{"formula": "MgHg3SeTe3", "sg": "R3m", "xc": "DFT (r2SCAN)", "cell volume V (hexagonal axes) [Å³]": 797.8, "number of atoms in the cell": 24}
{"formula": "UAsS", "sg": "P4/nmm, no. 129", "xc": "DFT (r2SCAN)", "cell volume V (Z = 2) [Å³]": 128.1}
{"formula": "Ni₅Rh₂Pt₂", "sg": "C2/m, no. 12", "xc": "DFT (r2SCAN)", "cell volume V (Z = 2) [Å³]": 225.7, "volume per atom [Å³]": 12.54}
{"formula": "4H-SiC", "sg": "P6₃mc, no. 186", "xc": "SevenNet-l3i5+D3(BJ) (machine-learned potential)", "cell volume V [Å³]": 82.15, "number of atoms in the cell": 8}